{"compound": "hexagonal SrAl2O4(10-10) slab", "space_group": "P6_3", "method": "DFT (r2SCAN)", "remark": "a learned potential puts a cut that couldn't be used 0.19 J/m² lower", "surface IE (semilocal DFT) [eV]": 6.47, "surface electron affinity Eea calculated with a semilocal XC functional [eV]": 1.67}
{"compound": "GaOF(001) slab", "space_group": "Pmmn", "method": "r²SCAN+rVV10", "surface IE (semilocal DFT) [eV]": 8.48, "surface electron affinity Eea calculated with a semilocal XC functional [eV]": 4.65}